Computed values

formula; symmetry; case; functional; remark; result
Cu2O; Pn-3m; Zn on Cu's site next to interstitial H; HSE06; -; "(2+/1+) charge transition level above the VBM 0.12 eV; (2+/1+) charge transition level below the CBM 1.91 eV; (1+/0) charge transition level above the VBM 0.56 eV; (1+/0) charge transition level below the CBM 1.47 eV; (0/1−) charge transition level above the VBM 1.99 eV; (0/1−) charge transition level below the CBM 0.04 eV"
beta-Ga₂O₃; C2/m, no. 12; N_O–Zn_Ga; r2SCAN; the host may rearrange around N_O–Zn_Ga(+4); (4+/3+) charge transition level above the VBM -0.23 eV
KPO₃; P2₁/c, no. 14; point defect V_O, 4e Wyckoff site, (x, y, z) = (0.27, 0.55, 0.03); r2SCAN with HSE06 band edges; further charges may be stable; "(2+/0) charge transition level above the VBM 2.82 eV; (2+/0) charge transition level below the CBM 4.22 eV"
CdCN₂; R3̄m, no. 166; point defect S_N; r2SCAN with HSE06 band edges; -; "(1+/1−) charge transition level above the VBM 2.17 eV; (1+/1−) charge transition level below the CBM 1.46 eV"